Computed values

With HSE06, we obtain for PdPt3Si4 in P-1 (remark: doubtful: it includes the strain energy of another functional's geometry) an energy relative to the ordered Pm structure of -3.510 meV/atom.